DFT results

Within r²SCAN + spin-orbit coupling, electron carriers in Te₃SeO₈ [P1̄, No. 2] is found to have a thermopower at 600 K for a doping level of 1e+18 cm⁻³ of -685 μV/K, a thermopower at 600 K for a doping level of 1e+19 cm⁻³ of -487 μV/K, a thermopower at 600 K for a doping level of 1e+20 cm⁻³ of -292 μV/K and a thermopower at 600 K for a doping level of 1e+21 cm⁻³ of -119 μV/K.
TlCaScCl6 [P-31c] was studied in r²SCAN+rVV10, where its EFG Vzz (Tl) equals -0.72 ×10²¹ V/m², its thallium electric field gradient (EFG) asymmetry parameter equals 0.00, its EFG Vzz (Ca) equals 0.71 ×10²¹ V/m², its calcium electric field gradient (EFG) asymmetry parameter equals 0.00, its Ca NQCC (absolute value) equals 0.702 MHz and its frequency of the uppermost Ca NQR line equals 0.150 MHz.